## Sc3Cu2Si4 (C2/m)
r²SCAN results
remark: metallic, and in good metals electrons carry most of the heat
bulk over shear modulus: 1.66
longitudinal sound speed: 6.94 km/s
transverse sound speed: 4.01 km/s
mean sound speed: 4.46 km/s
Debye temperature: 528 K
minimum lattice thermal conductivity: 1.3 W/(m K)

## HgCd3Te4 (I-42m)
r²SCAN+rVV10 results
bulk over shear modulus: 3.17
longitudinal sound speed: 3.11 km/s
transverse sound speed: 1.47 km/s
mean sound speed: 1.65 km/s
Debye temperature: 151 K
minimum lattice thermal conductivity: 0.32 W/(m K)

## Eu2BN2I (P2_1/m)
r²SCAN results
bulk over shear modulus: 2.32
longitudinal sound speed: 3.25 km/s
transverse sound speed: 1.70 km/s
mean sound speed: 1.90 km/s
Debye temperature: 199 K
minimum lattice thermal conductivity: 0.46 W/(m K)

## NbNdNaKO5 (P4/nmm)
r²SCAN results
bulk over shear modulus: 2.06
longitudinal sound speed: 5.43 km/s
transverse sound speed: 2.95 km/s
mean sound speed: 3.29 km/s
Debye temperature: 396 K
minimum lattice thermal conductivity: 1.0 W/(m K)

## Ta5WMo4 (P4/mmm)
r²SCAN results
remark: metallic, and in good metals electrons carry most of the heat
bulk over shear modulus: 3.12
longitudinal sound speed: 4.87 km/s
transverse sound speed: 2.31 km/s
mean sound speed: 2.60 km/s
Debye temperature: 302 K
minimum lattice thermal conductivity: 0.81 W/(m K)

## ZnMn4SiC2 (P-6m2)
r²SCAN results
remark: metallic, and in good metals electrons carry most of the heat
bulk over shear modulus: 1.95
longitudinal sound speed: 6.66 km/s
transverse sound speed: 3.68 km/s
mean sound speed: 4.10 km/s
Debye temperature: 549 K
minimum lattice thermal conductivity: 1.6 W/(m K)

## AlHf2B2 (Cmmm)
r²SCAN results
remark: metallic, and in good metals electrons carry most of the heat
bulk over shear modulus: 1.30
longitudinal sound speed: 5.88 km/s
transverse sound speed: 3.62 km/s
mean sound speed: 4.00 km/s
Debye temperature: 504 K
minimum lattice thermal conductivity: 1.3 W/(m K)

## BiY6Sb3Se2 (C2/m)
r²SCAN+rVV10 results
remark: metallic, and in good metals electrons carry most of the heat
bulk over shear modulus: 1.61
longitudinal sound speed: 4.49 km/s
transverse sound speed: 2.62 km/s
mean sound speed: 2.91 km/s
Debye temperature: 285 K
minimum lattice thermal conductivity: 0.59 W/(m K)

## TiMn3Cu2S8 (R-3m)
r²SCAN results
remark: metallic, and in good metals electrons carry most of the heat
bulk over shear modulus: 2.60
longitudinal sound speed: 5.73 km/s
transverse sound speed: 2.89 km/s
mean sound speed: 3.24 km/s
Debye temperature: 372 K
minimum lattice thermal conductivity: 0.95 W/(m K)

## La3Mn2N6 (I4/mmm)
r²SCAN results
remark: metallic, and in good metals electrons carry most of the heat
bulk over shear modulus: 2.06
longitudinal sound speed: 6.25 km/s
transverse sound speed: 3.39 km/s
mean sound speed: 3.78 km/s
Debye temperature: 471 K
minimum lattice thermal conductivity: 1.3 W/(m K)

## TiK2O3 (Cmcm)
r²SCAN results
bulk over shear modulus: 2.20
longitudinal sound speed: 5.70 km/s
transverse sound speed: 3.03 km/s
mean sound speed: 3.39 km/s
Debye temperature: 402 K
minimum lattice thermal conductivity: 1.0 W/(m K)

## Hf3MnSe6 (R-3)
r²SCAN results
remark: metallic, and in good metals electrons carry most of the heat
bulk over shear modulus: 1.47
longitudinal sound speed: 3.67 km/s
transverse sound speed: 2.19 km/s
mean sound speed: 2.42 km/s
Debye temperature: 254 K
minimum lattice thermal conductivity: 0.55 W/(m K)

## C24H32FeN8O4 (P-1)
r²SCAN+rVV10 results
bulk over shear modulus: 2.94
longitudinal sound speed: 4.58 km/s
transverse sound speed: 2.22 km/s
mean sound speed: 2.49 km/s
Debye temperature: 351 K
minimum lattice thermal conductivity: 1.1 W/(m K)

## RhMnYSi2 (I-4m2)
r²SCAN results
remark: metallic, and in good metals electrons carry most of the heat
bulk over shear modulus: 1.62
longitudinal sound speed: 6.33 km/s
transverse sound speed: 3.69 km/s
mean sound speed: 4.09 km/s
Debye temperature: 479 K
minimum lattice thermal conductivity: 1.2 W/(m K)

## C2H13NO12Se2U (P-1)
r²SCAN+rVV10 results
bulk over shear modulus: 2.11
longitudinal sound speed: 3.57 km/s
transverse sound speed: 1.93 km/s
mean sound speed: 2.15 km/s
Debye temperature: 295 K
minimum lattice thermal conductivity: 0.88 W/(m K)

## CrCu6O8 (Pm-3)
r²SCAN+U results
bulk over shear modulus: 3.91
longitudinal sound speed: 6.19 km/s
transverse sound speed: 2.70 km/s
mean sound speed: 3.05 km/s
Debye temperature: 416 K
minimum lattice thermal conductivity: 1.4 W/(m K)

## GaCo2LaN (Cmcm)
r²SCAN results
remark: metallic, and in good metals electrons carry most of the heat
bulk over shear modulus: 1.89
longitudinal sound speed: 5.21 km/s
transverse sound speed: 2.90 km/s
mean sound speed: 3.23 km/s
Debye temperature: 391 K
minimum lattice thermal conductivity: 1.0 W/(m K)

## PtPdNb2 (Cmmm)
r²SCAN results
remark: metallic, and in good metals electrons carry most of the heat
bulk over shear modulus: 2.28
longitudinal sound speed: 5.36 km/s
transverse sound speed: 2.82 km/s
mean sound speed: 3.15 km/s
Debye temperature: 371 K
minimum lattice thermal conductivity: 0.96 W/(m K)

## ZnNi2P2 (C2/m)
r²SCAN results
remark: metallic, and in good metals electrons carry most of the heat
bulk over shear modulus: 2.41
longitudinal sound speed: 6.10 km/s
transverse sound speed: 3.15 km/s
mean sound speed: 3.53 km/s
Debye temperature: 447 K
minimum lattice thermal conductivity: 1.3 W/(m K)

## LaSr4Te5 (I4/mmm)
r²SCAN+rVV10 results
remark: metallic, and in good metals electrons carry most of the heat
bulk over shear modulus: 1.66
longitudinal sound speed: 3.77 km/s
transverse sound speed: 2.18 km/s
mean sound speed: 2.42 km/s
Debye temperature: 218 K
minimum lattice thermal conductivity: 0.41 W/(m K)

## Lu2Ba3O5Se (P4/mmm)
r²SCAN results
bulk over shear modulus: 2.15
longitudinal sound speed: 4.25 km/s
transverse sound speed: 2.28 km/s
mean sound speed: 2.54 km/s
Debye temperature: 281 K
minimum lattice thermal conductivity: 0.67 W/(m K)

## C5H6N2O4 (P-1)
r²SCAN+rVV10 results
bulk over shear modulus: 2.35
longitudinal sound speed: 4.05 km/s
transverse sound speed: 2.11 km/s
mean sound speed: 2.36 km/s
Debye temperature: 337 K
minimum lattice thermal conductivity: 1.1 W/(m K)

## ordered BaMg0.5Zn1.5 (Cmcm)
r²SCAN results
remark: metallic, and in good metals electrons carry most of the heat
bulk over shear modulus: 1.85
longitudinal sound speed: 2.87 km/s
transverse sound speed: 1.61 km/s
mean sound speed: 1.79 km/s
Debye temperature: 173 K
minimum lattice thermal conductivity: 0.36 W/(m K)

## GaAg2Mg3 (P4/mmm)
r²SCAN results
remark: metallic, and in good metals electrons carry most of the heat
bulk over shear modulus: 2.62
longitudinal sound speed: 4.23 km/s
transverse sound speed: 2.13 km/s
mean sound speed: 2.39 km/s
Debye temperature: 270 K
minimum lattice thermal conductivity: 0.68 W/(m K)

## In3IrRhTi3 (P-6)
r²SCAN results
remark: metallic, and in good metals electrons carry most of the heat
bulk over shear modulus: 2.06
longitudinal sound speed: 5.04 km/s
transverse sound speed: 2.74 km/s
mean sound speed: 3.05 km/s
Debye temperature: 349 K
minimum lattice thermal conductivity: 0.86 W/(m K)

## Ga2MnMg6 (Cm)
r²SCAN results
remark: metallic, and in good metals electrons carry most of the heat
bulk over shear modulus: 1.89
longitudinal sound speed: 5.04 km/s
transverse sound speed: 2.80 km/s
mean sound speed: 3.12 km/s
Debye temperature: 345 K
minimum lattice thermal conductivity: 0.81 W/(m K)

## LiSrSbS3 (P21/c)
r²SCAN results
bulk over shear modulus: 1.86
longitudinal sound speed: 3.89 km/s
transverse sound speed: 2.18 km/s
mean sound speed: 2.42 km/s
Debye temperature: 248 K
minimum lattice thermal conductivity: 0.54 W/(m K)

## Y2PdZn (Fm-3m)
r²SCAN results
remark: metallic, and in good metals electrons carry most of the heat
bulk over shear modulus: 2.49
longitudinal sound speed: 4.33 km/s
transverse sound speed: 2.21 km/s
mean sound speed: 2.48 km/s
Debye temperature: 263 K
minimum lattice thermal conductivity: 0.62 W/(m K)

## MnBi2YO6 (P1)
r²SCAN+U results
bulk over shear modulus: 1.78
longitudinal sound speed: 4.04 km/s
transverse sound speed: 2.29 km/s
mean sound speed: 2.55 km/s
Debye temperature: 311 K
minimum lattice thermal conductivity: 0.81 W/(m K)

## La2NiSi2 (C2/m)
r²SCAN results
remark: metallic, and in good metals electrons carry most of the heat
bulk over shear modulus: 1.80
longitudinal sound speed: 4.65 km/s
transverse sound speed: 2.63 km/s
mean sound speed: 2.92 km/s
Debye temperature: 308 K
minimum lattice thermal conductivity: 0.69 W/(m K)

## PtIrCaGe2 (P4/nmm)
r²SCAN results
remark: metallic, and in good metals electrons carry most of the heat
bulk over shear modulus: 2.78
longitudinal sound speed: 4.38 km/s
transverse sound speed: 2.16 km/s
mean sound speed: 2.43 km/s
Debye temperature: 274 K
minimum lattice thermal conductivity: 0.70 W/(m K)

## MoPdPt6 (P4/mmm)
r²SCAN results
remark: metallic, and in good metals electrons carry most of the heat
bulk over shear modulus: 2.84
longitudinal sound speed: 4.55 km/s
transverse sound speed: 2.23 km/s
mean sound speed: 2.50 km/s
Debye temperature: 301 K
minimum lattice thermal conductivity: 0.82 W/(m K)